Calculated properties

r2SCAN run on NiPd2Ge4 in R-3m finished: formation energy per atom = -0.20 eV atom⁻¹